First-principles data

| Formula | Symmetry | Case | Method | Result |
|---|---|---|---|---|
| Hf₃NiAu₂Al₃ | P-62m, hexagonal | - | r²SCAN | real part ε_1 of the complex permittivity for 633 nm light 3.4; imaginary part of the dielectric constant at a wavelength of 633 nm 21 |
| Zr3Ta2C5 | - | (100) film, about 14 Å thick ({211} on the underlying cubic axes), with Mo for the outermost Ta | HSE | density of states within about 0.2 eV of the Fermi energy 0.251 states/eV per atom |
| Zr₂Pt₂GaBi | I-42d, tetragonal | H in an interstitial position, in the growth limit that most favours this defect | r2SCAN with HSE06 band edges | formation energy at the VBM for charge state +1 0.62 eV; formation energy at the VBM for charge state -1 2.45 eV |
| Rb₃Cu₂Cl₇ | Ccce, orthorhombic | - | r2SCAN+rVV10 | pressure derivative of the band gap -170 meV/GPa; calculated ∂E_g/∂(ln V) 3.82 eV; calculated logarithmic volume derivative of the minimum direct bandgap 2.97 eV; log-log slope of magnetic moment versus volume 0.39; K 22.5 GPa |